Calculated properties

Compound & Space group & Theory & Result \\
\hline
IrPdGe2 & P21 & GGA-PBEsol & unit cell volume (Z = 2) 118.5 Å³ \\
Ta2TiC3 & P-3m1, trigonal & GGA-PBEsol & unit cell volume 63.91 Å³; number of formula units Z 1 \\
Al3BN3P & P3m1 & GGA-PBEsol & unit-cell volume 87.49 Å³; number of atoms in the cell 8 \\
CoNi3Mn2 & P3m1, trigonal & r²SCAN & unit cell volume 69.32 Å³; number of formula units Z 1 \\
Zn4SSe2Te & Amm2, orthorhombic & PET-OMAD-S (machine-learned potential) & unit cell volume 366.7 Å³; number of formula units Z 2 \\
CuNb3O8 & Cmcm, orthorhombic & r²SCAN & unit-cell volume 795.4 Å³; number of atoms in the cell 48 \\
AlInAsSb & Pmm2 & GGA-PBEsol & unit cell volume (4 atoms) 114.0 Å³ \\
RbVBr3 & P63/mmc & r²SCAN & unit cell volume (Z = 2) 310.4 Å³ \\
Mg2CoZn3 & R-3m, rhombohedral & r²SCAN & unit cell volume (hexagonal axes) 272.3 Å³; number of formula units Z 3 \\
Al(IO3)3 & P63 & HSE & conventional cell volume (26 atoms) 375.7 Å³ \\
Ti3AlC2 & P63/mmc & r²SCAN & unit cell volume 152.0 Å³; number of atoms in the cell 12 \\
K2MgC4 & Pn-3m, cubic & r²SCAN & unit cell volume 289.4 Å³; number of formula units Z 2 \\